DFT results

When hexagonal TaCoGe (P6$_{3}$mc) is calculated with PBEsol+DMFT, the γ is 2.505 mJ/(mol K²).
When a tetragonal Rh$_{5}$Ni$_{4}$(001) slab (I4/mmm) (3.6 Å film) is calculated with PBEsol+DMFT, the γ is 113.94 mJ/(mol K²).
When rhombohedral AuVS$_{2}$ (R$\bar{3}$m) is calculated with PBEsol+DMFT, the γ is 6.160 mJ/(mol K²).
When a hexagonal Hf$_{6}$VAs$_{2}$(10$\bar{1}$0) slab (P$\bar{6}$2m) (6.4 Å film) is calculated with PBEsol+DMFT, the γ is 50.697 mJ/(mol K²).
We ran PBEsol+DMFT on monoclinic HfTiSe$_{2}$Te$_{2}$ (P2/m) and found that its γ is 3.498 mJ/(mol K²).
We ran PBEsol+DMFT on tetragonal Rh$_{2}$PdZn$_{3}$ (P4/mmm) (+1% biaxial strain in the (100) plane, other dimensions held) and found that its γ is 5.958 mJ/(mol K²).
When BaPd2Sb2 (I4/mmm) (+3.6% uniaxial strain along [100]) is calculated with PBEsol+DMFT, the γ is 4.890 mJ/(mol K²).
When cubic vanadium (V) (Im$\bar{3}$m) (+2.25% uniaxial strain along [111], other dimensions held) is calculated with PBEsol+DMFT, the γ is 5.849 mJ/(mol K²). In the lab, unstrained V (bcc, Im-3m) shows a Sommerfeld coefficient of 9.67 mJ/(mol K²) (high-purity sample).